| Compound | Functional | Remark | Acceptor level [eV] |
|---|---|---|---|
| Zn-doped CuI (10^16.5 cm⁻³) grown at 350 °C with an anion share of 0.7 | HSE (33% exact exchange) with PBEsol spin-orbit shift | - | 0.150 |
| Ge, doped with 10^20 cm⁻³ Ga, grown at 850 °C | HSE (25% exact exchange in Si, 33% in Ge) | - | 0.00983 |
| ZnO, doped with 10^15 cm⁻³ Ag, grown at 800 °C with anion share 1 | HSE with 33% exact exchange | - | 1.46 |
| GaSe, doped with 10^18.2 cm⁻³ Cd, grown at 900 °C with anion share 1 | HSE06 defect energies | - | 0.256 |
| GaN with 30% AlN, doped with 10^15.5 cm⁻³ Mg, grown at 1000 °C with anion share 1 | VASP (PBEsol with hybrid band edges) | - | 0.736 |
| Ta-doped WS$_{2}$ (10^20 cm⁻³) grown at 900 °C with an anion share of 0.8 | HSE06 with PBEsol spin-orbit shift | - | 0.189 |
| cubic GaN doped with magnesium to a concentration of 10^20.3 cm⁻³ and annealed at 900 °C after growth at 1200 °C, anion share 1 and a hydrogen pressure of 10^−1 bar | VASP (PBEsol) | hydrogen from H2 or its compound with the anion, whichever gives it the lower chemical potential | 0.127 |
| Be-doped GaAs (10^18.7 cm⁻³) grown at 900 °C with an anion share of 0 | HSE (33% exact exchange) with Kumagai-Oba correction | - | 0.0205 |